{"compound": "tetragonal Ta4CO2N", "space_group": "P4/mmm, no. 123", "method": "MACE-MPA-0 (machine-learned potential)", "remark": "doubtful: it relaxed to a cell whose proportions differ from the given one's by over 8%", "G_H [GPa]": 92.96, "Hill-averaged Young's modulus [GPa]": 256.1, "elastic tensor component C11 [GPa]": 489.5, "elastic tensor component C12 [GPa]": 333.9, "elastic tensor component C13 [GPa]": 236.2, "elastic tensor component C33 [GPa]": 537.5}
{"compound": "orthorhombic Nb6Ag3Hg", "space_group": "Amm2, no. 38", "method": "PET-MAD-S 1.6 (machine-learned potential)", "G_H [GPa]": 40.13, "Hill-averaged Young's modulus [GPa]": 110.0, "highest zone-center phonon frequency of the computed cell [cm^-1]": 213.5, "Nb3Ag2–Nb3Hg2 mixing energy (I4/mmm endmembers as reference) [meV/atom]": -13.68, "ν (Hill average)": 0.371, "v_L (polycrystal) [km/s]": 4.431}
{"compound": "trigonal MnNiSe2O8", "space_group": "P-3m1, no. 164", "method": "r2SCAN", "remark": "not the ground state", "G_H [GPa]": 31.02, "Hill-averaged Young's modulus [GPa]": 84.11, "elastic tensor component C11 [GPa]": 189.1, "elastic tensor component C12 [GPa]": 92.25, "elastic tensor component C13 [GPa]": 62.87, "elastic tensor component C33 [GPa]": 108.3}
{"compound": "monoclinic K3Rh3TeSe5", "space_group": "Cm, no. 8", "method": "PET-OMat-S (machine-learned potential)", "G_H [GPa]": 24.64, "Hill-averaged Young's modulus [GPa]": 62.98, "highest zone-center phonon frequency of the computed cell [cm^-1]": 218.2, "KRhSe2–KRhTe2 mixing energy (R-3m endmembers as reference) [meV/atom]": 11.45, "ν (Hill average)": 0.278, "v_L (polycrystal) [km/s]": 3.851}
{"compound": "Pt5Mg", "space_group": "P4/mmm", "method": "EAM (force field)", "G_H [GPa]": 42.41, "Hill-averaged Young's modulus [GPa]": 117.2, "elastic tensor component C11 [GPa]": 274.4, "elastic tensor component C12 [GPa]": 115.1, "elastic tensor component C13 [GPa]": 131.7, "elastic tensor component C33 [GPa]": 198.0}
{"compound": "HfTiNi2Si2", "space_group": "R3m", "method": "PBEsol", "G_H [GPa]": 96.72, "Hill-averaged Young's modulus [GPa]": 243.6, "elastic tensor component C11 [GPa]": 300.3, "elastic tensor component C12 [GPa]": 102.1, "elastic tensor component C13 [GPa]": 103.2}
{"compound": "LaH2I", "space_group": "R-3m", "method": "vdW-DF2", "G_H [GPa]": 15.98, "Hill-averaged Young's modulus [GPa]": 40.34, "elastic tensor component C11 [GPa]": 84.71, "elastic tensor component C12 [GPa]": 24.32, "elastic tensor component C13 [GPa]": 7.71}
{"compound": "tetragonal La3HfN2", "space_group": "I4/mmm, no. 139", "method": "PET-OMat-S (machine-learned potential)", "G_H [GPa]": 39.82, "Hill-averaged Young's modulus [GPa]": 102.7, "elastic tensor component C11 [GPa]": 116.5, "elastic tensor component C12 [GPa]": 55.19, "elastic tensor component C13 [GPa]": 46.69, "elastic tensor component C33 [GPa]": 226.8}
{"compound": "orthorhombic Hf4CoCu3", "space_group": "Pmm2, no. 25", "method": "PET-OMat-S (machine-learned potential)", "G_H [GPa]": 31.41, "Hill-averaged Young's modulus [GPa]": 87.25, "ν (Hill average)": 0.389, "v_L (polycrystal) [km/s]": 3.809, "S-wave velocity of the polycrystalline material [km/s]": 1.624, "Debye temperature from elastic constants [K]": 213.4}
{"compound": "cubic Li2HgSe", "space_group": "Fm-3m, no. 225", "method": "PBEsol", "G_H [GPa]": 13.08, "Hill-averaged Young's modulus [GPa]": 35.17, "elastic tensor component C11 [GPa]": 89.54, "elastic tensor component C12 [GPa]": 11.65, "elastic tensor component C44 [GPa]": 4.96, "ν (Hill average)": 0.344}
{"compound": "cubic ZrZnCoAl", "space_group": "F-43m, no. 216", "method": "PET-OMat-S (machine-learned potential)", "G_H [GPa]": 44.35, "Hill-averaged Young's modulus [GPa]": 119.8, "elastic tensor component C11 [GPa]": 168.9, "elastic tensor component C12 [GPa]": 116.1, "elastic tensor component C44 [GPa]": 62.79, "ν (Hill average)": 0.351}
{"compound": "cubic CsK2P", "space_group": "Fm-3m, no. 225", "method": "PET-MAD-S 1.6 (machine-learned potential)", "G_H [GPa]": 7.62, "Hill-averaged Young's modulus [GPa]": 20.19, "elastic tensor component C11 [GPa]": 26.99, "elastic tensor component C12 [GPa]": 15.25, "elastic tensor component C44 [GPa]": 9.08, "ν (Hill average)": 0.324}